DFT results

When CsNaTl6Sr12O16 [P3m1] is calculated with r²SCAN+rVV10, the magnetic moment per atom is 0.0 μ_B/atom.